Crystal, Symmetry, Functional, Result
Ti2NbAl5, "I4/mmm, no. 139", GGA-PBEsol, lowest Γ-point phonon frequency excluding acoustic modes (imaginary reported as negative) 155.3 cm^-1; mean coefficient of linear thermal expansion at T = 300 K 9.585 ppm/°C; mode-averaged Grüneisen parameter at T = 300 K 1.521; heat capacity at constant pressure (300 K) 182.08 J/(mol K); entropy at 298.15 K 190.00 J/(mol K)
Hf3NiO, Cmcm, PBEsol+DMFT, Sommerfeld constant 9.140 mJ/(mol K²)
PdCu4, "I4/m, no. 87", r2SCAN meta-GGA, energy above the convex hull 13 meV atom⁻¹; E_coh per atom 4.00 eV per atom; density of states at the Fermi level 0.30 per eV per atom; Sommerfeld constant without mass enhancement 3.60 mJ/(mol K²); mass density 9.82 g/cm³
Mg2Pt3In2, R-3m, r2SCAN meta-GGA, energy above the convex hull 72 meV atom⁻¹; E_coh per atom 4.32 eV per atom; density of states at the Fermi level 0.23 per eV per atom; Sommerfeld constant without mass enhancement 3.85 mJ/(mol K²); mass density 11.11 g/cm³; formation enthalpy with spin-orbit coupling -0.675 eV per atom